Computed values

orthorhombic MoCrRuPt (No. 47) was studied in r2SCAN, where its average Bader charge of Mo equals 0.72 e, its average Bader charge of Cr equals 0.86 e, its average Bader charge of Ru equals -0.39 e and its average Bader charge of Pt equals -1.18 e.
monoclinic LiTl2TaS4 (No. 5) was studied in r²SCAN+rVV10, where its average Bader charge of Li equals 0.90 e, its average Bader charge of Tl equals 0.63 e, its average Bader charge of Ta equals 2.08 e and its average Bader charge of S equals -1.06 e.
Within r2SCAN, hexagonal YPt5 (No. 191) is found to have an average Bader charge of Y of 1.98 e and an average Bader charge of Pt of -0.40 e.
orthorhombic Rh2O3 (dirhodium trioxide) (No. 61) was studied in r2SCAN, where its average Bader charge of Rh equals 1.38 e and its average Bader charge of O equals -0.92 e.
V6WFe5 (Immm) was studied in r2SCAN, where its average Bader charge of V equals 0.78 e, its average Bader charge of W equals -1.06 e and its average Bader charge of Fe equals -0.73 e.
Within r2SCAN, monoclinic SrMg9Pd3 (No. 12) is found to have an average Bader charge of Sr of 1.25 e, an average Bader charge of Mg of 1.10 e and an average Bader charge of Pd of -3.71 e.
monoclinic Sr2AgAu (No. 11) was studied in r2SCAN, where its average Bader charge of Sr equals 1.32 e, its average Bader charge of Ag equals -1.12 e and its average Bader charge of Au equals -1.52 e.
Ni2AuZn4 (I4/mmm) was studied in r2SCAN, where its average Bader charge of Ni equals -0.29 e, its average Bader charge of Au equals -0.74 e and its average Bader charge of Zn equals 0.33 e.
Within r²SCAN+rVV10, monoclinic TaSe3 (tantalum triselenide) (No. 11) is found to have an average Bader charge of Ta of 1.80 e and an average Bader charge of Se of -0.60 e.
Within r2SCAN, tetragonal NbPd12Zn3 (No. 123) is found to have an average Bader charge of Nb of 1.56 e, an average Bader charge of Pd of -0.27 e and an average Bader charge of Zn of 0.56 e.
triclinic C18H26Lu2N2O20 (No. 2) was studied in r²SCAN+rVV10, where its average Bader charge of N equals -1.33 e, its average Bader charge of H equals 0.43 e, its average Bader charge of Lu equals 2.32 e, its average Bader charge of C equals 0.70 e and its average Bader charge of O equals -1.28 e.
lizardite-1T (Mg3Si2O5(OH)4) was studied in r²SCAN+rVV10, where its average Bader charge of Mg equals 1.76 e, its average Bader charge of H equals 0.58 e, its average Bader charge of Si equals 3.33 e and its average Bader charge of O equals -1.59 e.
tetragonal TaNb2Mo3 (No. 123) was studied in r2SCAN, where its average Bader charge of Ta equals 0.55 e, its average Bader charge of Nb equals 0.58 e and its average Bader charge of Mo equals -0.57 e.
monoclinic KBe4(BO3)3 (No. 13) was studied in r2SCAN, where its average Bader charge of K equals 0.87 e, its average Bader charge of Be equals 1.76 e, its average Bader charge of B equals 2.42 e and its average Bader charge of O equals -1.69 e.
monoclinic ZnMoO4 (zinc molybdenum oxide) (No. 14) was studied in r2SCAN, where its average Bader charge of Zn equals 1.46 e, its average Bader charge of Mo equals 2.77 e and its average Bader charge of O equals -1.06 e.
Within r2SCAN, hexagonal Ta2AuC (No. 194) is found to have an average Bader charge of Ta of 1.58 e, an average Bader charge of Au of -1.09 e and an average Bader charge of C of -2.07 e.
triclinic PdAu3Zn (No. 2) was studied in r2SCAN, where its average Bader charge of Pd equals -0.07 e, its average Bader charge of Au equals -0.21 e and its average Bader charge of Zn equals 0.69 e.
orthorhombic SrZnOTe (No. 62) was studied in r2SCAN, where its average Bader charge of Sr equals 1.54 e, its average Bader charge of Zn equals 0.96 e, its average Bader charge of O equals -1.36 e and its average Bader charge of Te equals -1.14 e.
tetragonal Ag2MnF6 (No. 136) was studied in r²SCAN+U, where its average Bader charge of Ag equals 0.89 e, its average Bader charge of Mn equals 2.23 e and its average Bader charge of F equals -0.67 e.
Within r2SCAN, Eu2In (Pnma) is found to have an average Bader charge of Eu of 0.98 e and an average Bader charge of In of -1.96 e.
Within r²SCAN+rVV10, monoclinic GaSAt (No. 14) is found to have an average Bader charge of Ga of 1.15 e, an average Bader charge of S of -0.88 e and an average Bader charge of At of -0.28 e.
RhNbO4 (C2/m) was studied in r2SCAN, where its average Bader charge of Rh equals 1.48 e, its average Bader charge of Nb equals 2.80 e and its average Bader charge of O equals -1.07 e.
Within r2SCAN, Ag3(NO3)2(SCN) (P-1) is found to have an average Bader charge of Ag of 0.70 e, an average Bader charge of C of 0.60 e, an average Bader charge of N of 0.14 e, an average Bader charge of S of 0.22 e and an average Bader charge of O of -0.56 e.
Within r2SCAN, cubic CaCu7O12 (No. 204) is found to have an average Bader charge of Ca of 1.62 e, an average Bader charge of Cu of 1.41 e and an average Bader charge of O of -0.96 e.
Within r²SCAN+rVV10, monoclinic EuGa2Br8 (No. 12) is found to have an average Bader charge of Eu of 1.57 e, an average Bader charge of Ga of 1.40 e and an average Bader charge of Br of -0.55 e.
Within r²SCAN+rVV10, Cs2Ag2HgCl6 (R-3m) is found to have an average Bader charge of Cs of 0.89 e, an average Bader charge of Ag of 0.52 e, an average Bader charge of Hg of 0.95 e and an average Bader charge of Cl of -0.63 e.
Within r2SCAN, NiAuSi2 (P-3m1) is found to have an average Bader charge of Ni of -0.66 e, an average Bader charge of Au of -0.58 e and an average Bader charge of Si of 0.62 e.
monoclinic Ca3Cu4Zn2 (No. 12) was studied in r2SCAN, where its average Bader charge of Ca equals 1.36 e, its average Bader charge of Cu equals -0.80 e and its average Bader charge of Zn equals -0.44 e.
hexagonal Rb2Te (dirubidium telluride) (No. 194) was studied in r²SCAN+rVV10, where its average Bader charge of Rb equals 0.75 e and its average Bader charge of Te equals -1.50 e.
rhombohedral Ca3Ni7B2 (No. 166) was studied in r2SCAN, where its average Bader charge of Ca equals 1.28 e, its average Bader charge of Ni equals -0.46 e and its average Bader charge of B equals -0.31 e.
orthorhombic Pd5Zn2As (No. 55) was studied in r2SCAN, where its average Bader charge of Pd equals -0.24 e, its average Bader charge of Zn equals 0.54 e and its average Bader charge of As equals 0.13 e.
LaSc2MgPt2 (P-3m1) was studied in r2SCAN, where its average Bader charge of La equals 1.41 e, its average Bader charge of Sc equals 1.47 e, its average Bader charge of Mg equals 1.38 e and its average Bader charge of Pt equals -2.86 e.